At the r²SCAN level, Pd4Au3Al [Fmmm] shows a unit cell volume (Z = 4) of 502.7 Å³. At the MACE-MPA-0 (machine-learned potential) level, hexagonal Co₆MoTa [P6̄m2] shows a volume of the conventional unit cell (8 atoms) of 95.01 Å³. According to PBE, CsCl-type FeCo has a volume of the conventional unit cell (2 atoms) of 22.94 Å³. At the r²SCAN+U level, SrMoO3 [C2/m] shows a cell volume V (20 atoms) of 256.6 Å³. According to r²SCAN, tetragonal GaFe₄Hf₅ [P4/mmm] (remark: doubtful) has a volume of the conventional unit cell (Z = 1) of 161.1 Å³. According to r²SCAN, Hf4Ta4SiGe3 [Amm2] has a cell volume (24 atoms) of 434.4 Å³. According to rev-vdW-DF2, tetragonal Ir₃MoHf₄ [I4/mmm] has a unit cell volume of 276.9 Å³ and a number of atoms in the cell of 16. At the r²SCAN level, rhombohedral Co₅Ti₂Hf₃As₅ [R3m] shows a conventional cell volume (hexagonal axes) of 691.6 Å³, a number of atoms in the cell of 45 and a volume per atom of 15.37 Å³. At the rVV10 level, trigonal MoHfS₃Te [P3m1] shows a unit cell volume of 133.4 Å³ and a number of atoms in the cell of 6. At the PBEsol level, orthorhombic Ti₃C₂N [Immm] shows a conventional cell volume (Z = 2) of 116.1 Å³. At the MACE-MPA-0 (machine-learned potential) level, tetragonal Ni₄Rh [I4/mmm] shows a unit cell volume (10 atoms) of 117.0 Å³. At the r²SCAN level, rhombohedral WTiC₂ [R3̄m] shows a unit-cell volume (hexagonal axes) of 122.3 Å³, a number of formula units Z of 3 and a volume per atom of 10.19 Å³.